1. Y$_2$Pt$_3$GaSi$_4$ (No. 115): r2SCAN Young's modulus (Y) 110 GPa, Poisson coefficient 0.38, crystal density 9.11 g cm⁻³, modulus of hydrostatic compression 147 GPa, universal elastic anisotropy index 0.50
2. amorphous C62Si28N10 at 3.056 g/cm³: r2SCAN+rVV10 (remark: a learned potential made the glass) Young's modulus (Y) 343 GPa, average CN 3.66, average bond length 1.717 angstrom, formation energy E$_f$ 0.257 eV/atom, calculated pressure 7.7 GPa